Formula, Symmetry, Case, Functional, Remark, Result
Cs2LiAu3F12, R-3, -, r2SCAN, -, energy above the convex hull 0.0 meV per atom; cohesive energy per atom 3.27 eV atom⁻¹; calculated density 5.90 g/cm³; E_form (SOC) -1.974 eV atom⁻¹
Ba4NiTc2O12, R-3m, -, r2SCAN+U, -, site-projected magnetic moment of Ni 1.72 Bohr magnetons
ZrAg5O3, P31m, -, PBEsol, -, DOS within ~0.2 eV of EF 0.152 states/eV per atom; Hill-averaged shear modulus GH 8.82 GPa; E_Hill 25.68 GPa; c11 114.9 GPa; c12 82.04 GPa; c13 76.88 GPa
Ir4Rh4Zn4Al3Ge, P-42m, -, HSE06, -, volume per atom 13.3 Å³/atom
Y2Ni3CuSn4, P-4m2, -, r2SCAN, -, ωp 4.89 eV; √⟨v_F²⟩ 6.74 ×10⁵ m/s; figure of merit ρ0λ 14.1 ×10⁻¹⁶ Ω m²; smallest principal plasma frequency 4.34 eV; plasma frequency along the direction where it is highest 5.14 eV; figure of merit ρλ along the optimal transport axis 12.5 ×10⁻¹⁶ Ω m²
Ba2ZnAsN, P21/m, -, r2SCAN+rVV10, -, mean force-constant self-term for Ba 75 N/m; mean force-constant self-term for Zn 130 N/m; mean force-constant self-term for As 87 N/m; mean force-constant self-term for N 113 N/m
CaSiBr6, R-3, -, PET-MAD-S 1.6 (machine-learned potential), -, formation energy from the elements -1.33 eV atom⁻¹
I-42d ZnSiAs2(110) on I-42d CuInS2(110), -, -, r2SCAN+rVV10, not checked against measurements, barrier height for holes going from ZnSiAs2 to CuInS2 0.08 eV; barrier height for electrons going from CuInS2 to ZnSiAs2 1.06 eV
MnFe2, C2/m, -, r2SCAN, -, PDOS(EF) of manganese 3d orbitals per eV per atom of Mn 0.41; PDOS(EF) of iron 3d orbitals per eV per atom of Fe 0.47
ceria (cerium(IV) oxide), Fm-3m, hydrogen in an interstitial position, HSE06, -, "spectral width of the emission at T = 300 K (h⁺ capture, initial q = 0) 0.53 eV"
OII-hafnium dioxide, -, -, HSE06, -, unit-cell parameter a 5.533 Å; b-axis length 3.318 Å; c-axis lattice parameter 6.468 Å
(11-20) BaPdZnAl surface, R3m, 6.5 Å thin film, r2SCAN, -, surface energy per unit area 0.76 J m⁻²
Nb2MoO8, P1, holes in the valence band, HSE06+SOC, -, Seebeck coefficient at 900 K and a carrier concentration of 1e+18 cm⁻³ 785 μV K⁻¹; Seebeck coefficient at 900 K and a carrier concentration of 1e+19 cm⁻³ 586 μV K⁻¹; Seebeck coefficient at 900 K and a carrier concentration of 1e+20 cm⁻³ 389 μV K⁻¹; Seebeck coefficient at 900 K and a carrier concentration of 1e+21 cm⁻³ 196 μV K⁻¹
BaMg5Pd2, Immm, -, r2SCAN, -, bulk modulus K 42 GPa
K2CoSi3O8, P1, -, HSE06, -, calculated smallest direct gap 4.51 eV
Cs7O, P-6m2, -, r2SCAN, "metallic, and in good metals electrons carry most of the heat", K/G 2.49; vl 1.21 km s⁻¹; S-wave velocity VS 0.62 km s⁻¹; mean sound speed 0.69 km s⁻¹; Debye temperature 45 K; minimum lattice contribution to the thermal conductivity 0.07 W m⁻¹ K⁻¹